formula	symmetry	theory	result
FrBCl4	Pmn21	r2SCAN+rVV10	energy above hull 0.0 meV/atom; density 3.36 g/cm³; formation energy with spin-orbit coupling -1.597 eV/atom
monoclinic Sn3S2Br2	No. 12	r2SCAN+rVV10	energy above hull 40 meV/atom; cohesive energy 3.40 eV/atom; density 4.86 g/cm³; formation energy with spin-orbit coupling -0.603 eV/atom
orthorhombic rubidium potassium lead fluoride (RbKPb2F6)	No. 38	r²SCAN	energy above hull 35 meV/atom; cohesive energy 3.93 eV/atom; density 5.25 g/cm³; formation energy with spin-orbit coupling -2.607 eV/atom
orthorhombic ZrP2S7	No. 70	r2SCAN+rVV10	energy above hull 0.0 meV/atom; cohesive energy 4.20 eV/atom; density 2.62 g/cm³
tetragonal strontium scandium oxide (Sr3Sc2O6)	No. 139	r²SCAN	energy above hull 35 meV/atom; cohesive energy 6.14 eV/atom; density 4.51 g/cm³
orthorhombic thallium cerium mercury selenide (TlCeHgSe3)	No. 63	r2SCAN+rVV10	energy above hull 18 meV/atom; cohesive energy 3.71 eV/atom; density 7.48 g/cm³; formation energy with spin-orbit coupling -1.099 eV/atom
CaCu(CO3)2	P-1	r²SCAN	energy above hull 2 meV/atom; cohesive energy 5.62 eV/atom; density 3.43 g/cm³
Na2AgYI6	R3	r2SCAN+rVV10	energy above hull 31 meV/atom; cohesive energy 3.11 eV/atom; density 4.45 g/cm³; formation energy with spin-orbit coupling -1.244 eV/atom